Nb₂TiSiC₄ [P3m1], +0.8% uniaxial strain along [11-20] | PBEsol+DMFT | electronic heat capacity coefficient γ 10.472 mJ/(mol K²)
In2(CN2)3 [R-3c] | DFT (r2SCAN) | vibrational entropy (50 K) 15 J/(mol K) | vibrational entropy (100 K) 53 J/(mol K) | vibrational entropy (200 K) 131 J/(mol K) | vibrational entropy (298 K) 196 J/(mol K) | vibrational entropy (600 K) 337 J/(mol K) | vibrational entropy (1000 K) 459 J/(mol K)
Ta₂V₂Si₄SbP₃ [I4mm] | PBEsol+DMFT | electronic heat capacity coefficient γ 9.50 mJ/(mol K²)
Mg₅Ge₃ [I4/mcm] | DFT (r2SCAN) | energy above hull 147 meV/atom | cohesive energy 2.71 eV/atom | states at Fermi level 0.33 per eV per atom | unenhanced Sommerfeld coefficient 6.24 mJ/(mol K²) | density 3.54 g/cm³